Rh2Ni3 [Immm] (-1.5% biaxial strain in the (001) plane) was studied in PET-OMat-S (machine-learned potential), where its energy relative to the unstrained structure equals 5.956 meV per atom and its average in-plane stress (tensile positive) equals -5.264 GPa.
Within MACE-MPA-0 (machine-learned potential), GaRhFeZr [F-43m] (+1.5% (001) biaxial strain) is found to have an energy relative to the unstrained structure of 4.046 meV per atom and an average in-plane stress (tensile positive) of 2.873 GPa.
AlFe3Ti2 [P4/mmm] (uniaxial strain ε = +1% along [001]) was studied in EAM (force field), where its energy relative to the unstrained structure equals 0.169 meV per atom and its tension-positive uniaxial stress equals 0.369 GPa.
wurtzite zinc telluride [P6_3mc] (+2% (11-20) biaxial strain) was studied in DFT (PBEsol), where its energy relative to the unstrained structure equals 6.529 meV per atom and its average in-plane stress (tensile positive) equals 1.849 GPa.
Within PET-OMat-S (machine-learned potential), MnAl3 [P42/mnm] (+1.6% biaxial strain in the (001) plane, other dimensions held) is found to have an energy relative to the unstrained structure of 5.593 meV per atom and an average in-plane stress (tensile positive) of 3.346 GPa.
cristobalite-type boron arsenate (-2.4% (110) biaxial strain) was studied in DFT (LDA), where its energy relative to the unstrained structure equals 4.873 meV per atom and its average in-plane stress (tensile positive) equals -3.070 GPa.
Within PET-OMat-S (machine-learned potential), BeHg4Te5 [I-4] (+1.6% biaxial strain in the (001) plane) is found to have an energy relative to the unstrained structure of 2.117 meV per atom and an average in-plane stress (tensile positive) of 0.632 GPa.
K2NiF4-type dibarium stannate (uniaxial strain ε = +2% along [110]) was studied in rigid-ion Morse (force field), where its energy relative to the unstrained structure equals 3.369 meV per atom and its tension-positive uniaxial stress equals 3.248 GPa.
zircon-type lutetium vanadate (uniaxial strain ∥ [001]: +2.4%, transverse dimensions constant) was studied in DFT (r2SCAN), where its energy relative to the unstrained structure equals 6.977 meV per atom and its tension-positive uniaxial stress equals 7.053 GPa.
Within GFN1-xTB (tight binding), CdPb6Se7 [I4/mmm] (+0.5% (110) biaxial strain) is found to have an energy relative to the unstrained structure of 0.913 meV per atom and an average in-plane stress (tensile positive) of 1.062 GPa.
Within DFT (PBEsol), zinc-blende aluminum monophosphide (+4.5% shear, axes [110] and [001]) is found to have an energy relative to the unstrained structure of 7.721 meV per atom and a tangential stress of 2.687 GPa.
B1 strontium monoselenide (-3.6% biaxial strain in (001), no Poisson relaxation) was studied in DFT (PBEsol), where its energy relative to the unstrained structure equals 34.19 meV per atom and its average in-plane stress (tensile positive) equals -5.607 GPa.
Within PET-OMAD-S (machine-learned potential), ZnSnPb5Se7 [R3m] (uniaxial strain ε = -1% along [0001]) is found to have an energy relative to the unstrained structure of 0.334 meV per atom and a tension-positive uniaxial stress of -0.392 GPa.
GaIn5P4Sb2 [Cm] (-1.6% (001) biaxial strain) was studied in DFT (r2SCAN), where its energy relative to the unstrained structure equals 4.760 meV per atom and its average in-plane stress (tensile positive) equals -1.735 GPa.
Within DFT (r2SCAN), Cu4AgAl5 [P4/mmm] (-2.4% uniaxial strain along [110]) (remark: doubtful: the k-mesh, or the interpolation on it, may be too coarse) is found to have an energy relative to the unstrained structure of 2.136 meV per atom and a tension-positive uniaxial stress of -1.695 GPa.
ZnCuAgGeTe4 [I-4] (+1.5% (001) biaxial strain) was studied in MACE-MPA-0 (machine-learned potential), where its energy relative to the unstrained structure equals 1.634 meV per atom and its average in-plane stress (tensile positive) equals 0.582 GPa.
Within GFN1-xTB (tight binding), ordered Sn0.25Si0.75 [P-3m1] (uniaxial strain ε = +1.5% along [0001]) is found to have an energy relative to the unstrained structure of 2.193 meV per atom and a tension-positive uniaxial stress of 1.929 GPa.
Within PET-MAD-S 1.6 (machine-learned potential), HgAu2GeTe4 [I-42m] (uniaxial strain ε = -1% along [100]) is found to have an energy relative to the unstrained structure of 0.172 meV per atom and a tension-positive uniaxial stress of -0.177 GPa.
stannite-type CZGeSe (+1.8% shear, axes [001] and [100]) was studied in DFT (LDA), where its energy relative to the unstrained structure equals 0.908 meV per atom and its tangential stress equals 0.777 GPa.
CdHgSSe [P3m1] (-2.4% biaxial strain in the (0001) plane) was studied in Stillinger-Weber (force field), where its energy relative to the unstrained structure equals 10.81 meV per atom and its average in-plane stress (tensile positive) equals -2.795 GPa.
Ga3NAs2 [I-4m2] (+1.6% biaxial strain in (001), no Poisson relaxation) was studied in DFT (LDA), where its energy relative to the unstrained structure equals 6.296 meV per atom and its average in-plane stress (tensile positive) equals 3.476 GPa.
alpha-PbO2-type tin(IV) oxide [Pbcn] (+1.8% shear, axes [010] and [100]) was studied in MACE-MPA-0+D3(BJ) (machine-learned potential), where its energy relative to the unstrained structure equals 1.354 meV per atom and its tangential stress equals 1.995 GPa.
SiTe2 (silicon ditelluride) [Ibam] (+1.5% biaxial strain in (001), no Poisson relaxation) was studied in DFT (LDA), where its energy relative to the unstrained structure equals 1.075 meV per atom and its average in-plane stress (tensile positive) equals 0.454 GPa.
TaNiGa [F-43m] (+2% biaxial strain in the (001) plane) was studied in DFT (r2SCAN), where its energy relative to the unstrained structure equals 12.28 meV per atom and its average in-plane stress (tensile positive) equals 6.220 GPa.